compound	space group	method	remark	result
Pt3Pd	Cmmm	EAM (force field)	-	volume of the conventional unit cell (8 atoms) 119.2 Å³
NbMoS3Se	P3m1	GFN1-xTB (tight binding)	doubtful: it relaxed to a cell whose proportions differ from the given one's by over 8%	cell volume V (6 atoms) 104.4 Å³
trigonal barium calcium phosphide BaCa2P2	#164	DFT-LDA	-	conventional cell volume 144.8 Å³; number of atoms in the cell 5
trigonal lanthanum aluminum molybdenum oxide LaAlMoO6	#149	r2SCAN meta-GGA	-	cell volume V 114.6 Å³; number of atoms in the cell 9
monoclinic Mg-Cu-Ag-Al compound Mg4Cu3AgAl4	#10	r2SCAN+rVV10	-	unit cell volume (Z = 1) 192.8 Å³
cubic cobalt beryllium arsenide Co4Be3As	#229	DFT (PBEsol)	-	volume of the conventional unit cell (16 atoms) 148.0 Å³; volume per atom 9.250 Å³
hexagonal indium gallium aluminum sulfide In2GaAlS6	#187	DFT (PBEsol)	-	cell volume V (10 atoms) 206.3 Å³; volume per atom 20.63 Å³
halite (sodium chloride)	-	DFT-LDA	-	volume of the conventional unit cell (Z = 4) 166.0 Å³; volume per atom 20.75 Å³
orthorhombic tridymite (silica)	#20	DFT (PBE)	-	unit-cell volume 372.0 Å³; number of atoms in the cell 24
monoclinic niobium vanadium sulfide Nb4VS4	#12	DFT (PBEsol)	-	volume of the conventional unit cell 582.8 Å³; number of atoms in the cell 36
Cu2ZnSnS4	P-42c	r2SCAN meta-GGA	-	unit cell volume (16 atoms) 317.1 Å³
tetragonal magnesium cadmium telluride Mg2Cd3Te5	#119	r2SCAN+D4	-	conventional cell volume 684.6 Å³; number of formula units Z 2